Within r²SCAN+rVV10, CuIn2 [P4/mmm] is found to have a cell volume V (3 atoms) of 62.20 Å³.